DFT results

CoMnTeO6 (P42nm) / r2SCAN+U / D_calc 5.98 g cm⁻³
ordered Sc0.5Ga0.5N (R-3m), using the ScAlN2 cell parameters / HSEsol / calculated smallest valence-to-conduction band gap at the same k-point 2.283 eV